DFT results

Formula, Space group, Method, Result
SnCdPb2Te4, R3m, PBE0+SOC, conventional cell volume (hexagonal axes) 773.9 Å³; number of formula units Z 3; volume per atom 32.25 Å³
ordered Sc0.5Al0.5N, Pmn2_1, DFT (r2SCAN), unit cell volume 98.34 Å³; number of atoms in the cell 8
Mo8V, I4/mmm, DFT (r2SCAN), unit-cell volume (18 atoms) 276.8 Å³; volume per atom 15.38 Å³
Rb2MgTe2O6, R-3m, r2SCAN+rVV10, "cell volume V (hexagonal axes, 33 atoms) 570.6 Å³"